{"compound": "rhombohedral GeBiSbTe4", "space_group": "R3m", "method": "rev-vdW-DF2", "volume of the conventional unit cell (hexagonal axes) [Å³]": 669.9, "number of atoms in the cell": 21}
{"compound": "triclinic Cs6Pb5GaBr18", "space_group": "P-1", "method": "r2SCAN+rVV10", "volume of the conventional unit cell (60 atoms) [Å³]": 2303}
{"compound": "SiC2F5", "space_group": "P-1", "method": "r2SCAN+rVV10", "volume of the conventional unit cell (Z = 8) [Å³]": 873.0}
{"compound": "Li2Ge2O5", "space_group": "Ccc2", "method": "HSE", "volume of the conventional unit cell [Å³]": 454.7, "number of formula units Z": 4, "volume per atom [Å³]": 12.63}
{"compound": "cubic BaCa3O4", "space_group": "Pm-3m", "method": "GGA-PBEsol", "volume of the conventional unit cell (8 atoms) [Å³]": 127.1, "volume per atom [Å³]": 15.89}
{"compound": "WMoS3Te", "space_group": "Cm", "method": "rev-vdW-DF2", "volume of the conventional unit cell [Å³]": 239.2, "number of atoms in the cell": 12}
{"compound": "orthorhombic KTlMnO2", "space_group": "Ama2", "method": "PBE+U", "volume of the conventional unit cell (Z = 8) [Å³]": 790.4}
{"compound": "rhombohedral platinum", "space_group": "R-3m", "method": "MEAM (force field)", "volume of the conventional unit cell (hexagonal axes, 9 atoms) [Å³]": 135.4, "volume per atom [Å³]": 15.04}
{"compound": "alpha-Sn", "space_group": "Fd-3m", "method": "LDA", "volume of the conventional unit cell (8 atoms) [Å³]": 268.7, "volume per atom [Å³]": 33.59}
{"compound": "tetragonal Rb2ZrCl4Br2", "space_group": "I4/m", "method": "HSE", "volume of the conventional unit cell (18 atoms) [Å³]": 602.9}
{"compound": "orthorhombic potassium octahydrotriborate", "space_group": "Cmcm", "method": "r²SCAN", "volume of the conventional unit cell (Z = 4) [Å³]": 464.6}
{"compound": "monoclinic Ba2Ca3Si2N6", "space_group": "C2/m", "method": "r²SCAN", "volume of the conventional unit cell (26 atoms) [Å³]": 434.7}
{"compound": "hexagonal MgSc2PbO6", "space_group": "P-6m2", "method": "MACE-MPA-0 (machine-learned potential)", "volume of the conventional unit cell (10 atoms) [Å³]": 128.8}
{"compound": "tetragonal Cs4Ni3AlO8", "space_group": "P-4", "method": "r²SCAN", "volume of the conventional unit cell [Å³]": 278.6, "number of formula units Z": 1, "volume per atom [Å³]": 17.41}
{"compound": "Li3B3Te2O12", "space_group": "Ia-3d", "method": "r²SCAN", "volume of the conventional unit cell [Å³]": 1384, "number of atoms in the cell": 160}
{"compound": "rhombohedral BaPdCuGa", "space_group": "R3m", "method": "r2SCAN+SOC", "volume of the conventional unit cell (hexagonal axes, 12 atoms) [Å³]": 280.1}
{"compound": "RbCuAu2Te2", "space_group": "Cmme", "method": "r2SCAN+rVV10", "volume of the conventional unit cell (Z = 4) [Å³]": 678.0}
{"compound": "rhombohedral TaMoNiAl9", "space_group": "R3", "method": "GGA-PBEsol", "volume of the conventional unit cell (hexagonal axes, Z = 3) [Å³]": 541.5}
{"compound": "Zr", "space_group": "Fm-3m", "method": "MACE-MPA-0 (machine-learned potential)", "volume of the conventional unit cell [Å³]": 93.31, "number of atoms in the cell": 4}
{"compound": "orthorhombic Ti3SiN", "space_group": "Cmcm", "method": "r²SCAN", "volume of the conventional unit cell [Å³]": 260.2, "number of formula units Z": 4}
{"compound": "cubic Nb4P3", "space_group": "I-43d", "method": "r²SCAN", "volume of the conventional unit cell [Å³]": 439.0, "number of atoms in the cell": 28}
{"compound": "hexagonal Mn4GaAlN2", "space_group": "P-6m2", "method": "r²SCAN", "remark": "doubtful", "volume of the conventional unit cell [Å³]": 92.74, "number of atoms in the cell": 8}
{"compound": "tetragonal Eu3Dy2Si3", "space_group": "I4/m", "method": "r²SCAN", "volume of the conventional unit cell [Å³]": 2537, "number of atoms in the cell": 96}
{"compound": "EuPtAl2", "space_group": "Cmcm", "method": "GGA-PBEsol", "volume of the conventional unit cell (16 atoms) [Å³]": 320.1, "volume per atom [Å³]": 20.00}